{"formula": "RbCdIn2Cl5", "sg": "I4/mcm, no. 140", "xc": "r2SCAN+rVV10", "energy above hull (E_hull) [meV atom⁻¹]": 44, "E_coh [eV per atom]": 2.98, "theoretical density [g cm⁻³]": 3.99}
{"formula": "K3HBr2", "sg": "P-3m1, no. 164", "xc": "r2SCAN+rVV10", "energy above hull (E_hull) [meV atom⁻¹]": 24, "E_coh [eV per atom]": 2.74, "theoretical density [g cm⁻³]": 2.48}
{"formula": "RbLiAc2O4", "sg": "Cmcm, no. 63", "xc": "r2SCAN", "energy above hull (E_hull) [meV atom⁻¹]": 30, "E_coh [eV per atom]": 5.43, "theoretical density [g cm⁻³]": 6.69, "E_form (SOC) [eV per atom]": -2.840}
{"formula": "K2Pu3O8(SeO3)2", "sg": "P-1", "xc": "r2SCAN+U", "energy above hull (E_hull) [meV atom⁻¹]": 42, "theoretical density [g cm⁻³]": 5.60}
{"formula": "Na4CP2O7·2H2O", "sg": "P-4, no. 81", "xc": "r2SCAN+rVV10", "energy above hull (E_hull) [meV atom⁻¹]": 146, "E_coh [eV per atom]": 4.50, "theoretical density [g cm⁻³]": 2.34}
{"formula": "LiMn(CO3)2", "sg": "P-1", "xc": "r2SCAN+U", "energy above hull (E_hull) [meV atom⁻¹]": 0.0, "theoretical density [g cm⁻³]": 3.25}
{"formula": "Ba2CoNpO6", "sg": "Fm-3m, no. 225", "xc": "r2SCAN+U", "energy above hull (E_hull) [meV atom⁻¹]": 0.0, "theoretical density [g cm⁻³]": 7.61}
{"formula": "Ba3NpF10", "sg": "Cmcm", "xc": "r2SCAN+U", "energy above hull (E_hull) [meV atom⁻¹]": 0.0, "theoretical density [g cm⁻³]": 5.93}
{"formula": "LaRhSe3", "sg": "Pnma", "xc": "r2SCAN", "energy above hull (E_hull) [meV atom⁻¹]": 4, "E_coh [eV per atom]": 4.82, "theoretical density [g cm⁻³]": 7.13}
{"formula": "Sr2LaPaO6", "sg": "P21/c", "xc": "r2SCAN", "energy above hull (E_hull) [meV atom⁻¹]": 6, "E_coh [eV per atom]": 6.67, "theoretical density [g cm⁻³]": 6.42, "E_form (SOC) [eV per atom]": -3.589}
{"formula": "C10H18O2", "sg": "P21, no. 4", "xc": "r2SCAN+rVV10", "energy above hull (E_hull) [meV atom⁻¹]": 89, "E_coh [eV per atom]": 4.44, "theoretical density [g cm⁻³]": 1.23}
{"formula": "La2BiInO7", "sg": "Imma, no. 74", "xc": "r2SCAN", "energy above hull (E_hull) [meV atom⁻¹]": 0.0, "E_coh [eV per atom]": 5.45, "theoretical density [g cm⁻³]": 7.28, "E_form (SOC) [eV per atom]": -2.460}
{"formula": "stringhamite (CaCuSiO4·H2O)", "measured": "density = 3.359 g/cm³ (stringhamite, calculated from unit cell, X-ray)", "xc": "r2SCAN+U", "energy above hull (E_hull) [meV atom⁻¹]": 0.0, "theoretical density [g cm⁻³]": 3.38}
{"formula": "Bi4MnTe7", "sg": "C2/m, no. 12", "xc": "r2SCAN+rVV10", "energy above hull (E_hull) [meV atom⁻¹]": 40, "E_coh [eV per atom]": 2.88, "theoretical density [g cm⁻³]": 7.36, "E_form (SOC) [eV per atom]": -0.210}
{"formula": "Cs2GeTe2S", "sg": "C2/m, no. 12", "xc": "r2SCAN+rVV10", "energy above hull (E_hull) [meV atom⁻¹]": 17, "E_coh [eV per atom]": 3.20, "theoretical density [g cm⁻³]": 4.22, "E_form (SOC) [eV per atom]": -0.914}
{"formula": "TlLa2NiO6", "sg": "P21/c, no. 14", "xc": "r2SCAN+U", "energy above hull (E_hull) [meV atom⁻¹]": 75, "theoretical density [g cm⁻³]": 7.86, "E_form (SOC) [eV per atom]": -2.336}